Simulation summary

We ran PBEsol with the coupling to phonons on cubic magnesium copper hydride MgCu3H in Pm-3m and found that its electronic heat capacity coefficient γ_el is 4.99 mJ/(mol K²). We ran DFT (r2SCAN) on a 6H-zinc sulfide(21-30) slab (top layer ZnS, then ZnS) and found that its E − E_VBM of occupied surface states is 1.06 eV and its tensile surface stress τ averaged over in-plane directions is 0.1 N/m. When BaB2S4 in P21/c is calculated with r²SCAN shifted to the HSE06 gap, the n(589 nm) at 55° from the a axis is 2.26, the RI at 589 nm (35° from the c axis) is 2.29 and the b-axis refractive index at 589 nm is 2.32. When monoclinic Sr-Ca-Ni compound SrCaNi in P2_1/m is calculated with r²SCAN+rVV10, the Ni 3d PDOS per atom integrated over occupied states is 9.1 and the occupied Ni 3d band centre relative to E_F is -1.61 eV. When CrB-type scandium monosilicide (-2% uniaxial strain parallel to [010]) is calculated with GAM, the softest optical mode frequency at q = 0 (negative if unstable) is 229.3 cm^-1. When monoclinic Ca-Mg-Ga compound CaMg9Ga3 in C2/m is calculated with DFT (r2SCAN), the bulk modulus B is 44 GPa. When hexagonal Y3Mg3IrPdCu in P-6 is calculated with DFT (r2SCAN), the N_4d(E_F) of Y in states/(eV·Y atom) is 1.25, the N_5d(E_F) of Ir in states/(eV·Ir atom) is 0.31, the N_4d(E_F) of Pd in states/(eV·Pd atom) is 0.14 and the N_3d(E_F) of Cu in states/(eV·Cu atom) is 0.094. When orthorhombic Mg-Pt-In compound MgPt2In in Pmm2 is calculated with DFT (r2SCAN), the Fermi-level density of states g(E_F) in the presence of SOC is 0.26 per eV per atom. We ran r²SCAN+rVV10 on triclinic zinc bismuth antimonide Zn8Bi3Sb13 in P1 (temperature: 300) and found that its c-axis lattice thermal conductivity at 300 K from the Boltzmann transport equation with r2SCAN is 3.64 W/(m·K). We ran DFT-PBEsol on zinc aluminate spinel in Fd-3m (strained +1.5% in shear between [001] and [110]) and found that its effective mass of electrons is 0.34 m_e. We ran DFT (r2SCAN) on FeGa in Pnma and found that its bulk modulus B is 123 GPa. When cubic Hf-Zr-Rh-Cu compound HfZrRhCu in F-43m is calculated with DFT (r2SCAN), the interband contribution to ε_2 at 0.5 eV is 95, the interband contribution to ε_2 at 0.75 eV is 90, the interband contribution to ε_2 at 1 eV is 38, the interband contribution to ε_2 at 1.25 eV is 19, the interband contribution to ε_2 at 1.5 eV is 13 and the interband contribution to ε_2 at 2 eV is 11. When tetragonal rubidium chromium hydride Rb2CrH5 in P4/mmm is calculated with DFT (r2SCAN), the electron effective mass for density of states calculations is 2.3 m_e, the effective DOS N_c (T = 300 K) is 8.9e+19 cm⁻³, the spacing of the two lowest conduction bands in the spin channel of the CBM is 0.67 eV, the valence band DOS mass is 30 m_e, the effective density of states for holes at T = 300 K is 4.2e+21 cm⁻³ and the splitting between the top valence band and the next same-spin band is 0.08 eV. When triclinic C16H15NO3 in P-1 is calculated with r²SCAN+rVV10, the E_hull is 255 meV/atom, the crystal binding energy relative to isolated atoms is 5.02 eV atom⁻¹ and the density ρ is 1.54 g/cm^3. When cubic cerium manganese chromium oxide CeMn3Cr4O12 in Im-3 is calculated with r²SCAN+U, the EFG asymmetry parameter η at the Cr site is 0.00, the modulus of the chromium nuclear quadrupole coupling e²Qq/h is 2.77 MHz, the highest Cr NQR frequency is 1.38 MHz, the V_zz(O) is -5.88 ×10²¹ V/m², the EFG asymmetry parameter η at the O site is 0.03 and the modulus of the oxygen nuclear quadrupole coupling e²Qq/h is 3.64 MHz. We ran DFT (r2SCAN) on tetragonal Mg-Ir-Cu compound Mg4IrCu in I422 and found that its cell volume per atom is 18 Å^3/atom. We ran r²SCAN with spin–orbit coupling on triclinic C10H12N4O5S in P1 and found that its valence-band spin-splitting energy is 0.00 meV and its conduction band spin-splitting energy is 0.00 meV. When orthorhombic palladium chromium oxide PdCr2O6 in Pnnm is calculated with r²SCAN+U, the rms displacement u_rms of Pd along [100] at T = 298 K is 0.057 angstrom, the root-mean-square displacement of palladium atoms along b at 298 K is 0.045 angstrom, the Pd c-axis RMS displacement at 298 K is 0.050 angstrom, the rms displacement u_rms of Cr along [100] at T = 298 K is 0.060 angstrom, the root-mean-square displacement of chromium atoms along b at 298 K is 0.053 angstrom and the Cr c-axis RMS displacement at 298 K is 0.054 angstrom. When tetragonal Ca-Y-Au compound CaY2Au2 in P4/mbm is calculated with DFT (r2SCAN) (remark: metallic, and in good metals electrons carry most of the heat), the B/G is 6.27, the longitudinal wave speed c_L is 3.25 km/s, the shear wave velocity is 1.18 km/s, the average sound speed v_avg is 1.34 km/s, the Debye temp. is 135 K and the minimum lattice thermal conductivity κ_min is 0.36 W/(m·K). When Fm-3m Pd(110) on I4/mcm Mo5Ge3(110), fit 3 is calculated with r²SCAN+rVV10, the interface separation energy is 4.15 J m⁻², the shortest nearest-neighbour distance across the interface is 2.37 angstrom and the contact potential is -0.0913 eV. When the neutral V(B) defect in hexagonal ruthenium boride Ru7B3 in P6_3mc (B-rich conditions) is calculated with DFT (r2SCAN), the defect formation energy is 1.2 eV. When tetragonal strontium platinum zinc germanide SrPtZnGe2 in I-4m2 is calculated with DFT (r2SCAN), the mean imaginary part of the interband dielectric function from 800 to 2500 nm is 19. When tetragonal Pt-Au-Al compound PtAuAl4 in P4/mmm is calculated with DFT (r2SCAN), the D(E_F) is 0.34 per eV per atom. We ran DFT (r2SCAN) on rhombohedral nickel cobalt iron selenide NiCo2FeSe6 in R3 and found that its Co–Se nearest-neighbor distance is 2.36 angstrom, its Ni–Se nearest-neighbor distance is 2.40 angstrom and its Fe–Se nearest-neighbor distance is 2.42 angstrom.